Formula; Space group; Functional; Result
Pb5S4Se; No. 139; HISS; "unit cell volume 537.9 Å³; number of formula units Z 2"
Mg2Ni3P; No. 166; r2SCAN; "unit cell volume (hexagonal axes) 226.4 Å³; number of formula units Z 3"
Mg2ScUO6; No. 146; r2SCAN+U; "unit cell volume (hexagonal axes) 356.4 Å³; number of atoms in the cell 30"
Rb2InAsCl6; No. 225; r2SCAN+rVV10; "volume of the unit cell (Z = 4) 1197 Å³; volume per atom 29.93 Å³"
Ba2SnSb2S6; No. 147; r2SCAN; volume of the conventional unit cell (Z = 1) 331.6 Å³
MgGaAlO4; No. 91; r2SCAN; "unit cell volume (Z = 4) 269.9 Å³; volume per atom 9.640 Å³"
CuHf2P3; No. 115; r2SCAN; "unit cell volume 98.44 Å³; number of formula units Z 1"
CdFe2SiP; No. 107; HISS; "unit cell volume (Z = 2) 130.4 Å³; volume per atom 13.04 Å³"
HfZrW2V4Ge4; No. 107; PET-OMat-S (machine-learned potential); "conventional cell volume 376.8 Å³; number of formula units Z 2; volume per atom 15.70 Å³"
scheelite LuVO4; -; PBEsol; "unit cell volume 269.8 Å³; number of atoms in the cell 24"
norsethite BaMgC2O6; No. 166; r2SCAN; "cell volume V (hexagonal axes) 362.6 Å³; number of formula units Z 3"
CsBa2Bi4O12; P4/mmm; r2SCAN+rVV10; "unit-cell volume 306.1 Å³; number of atoms in the cell 19"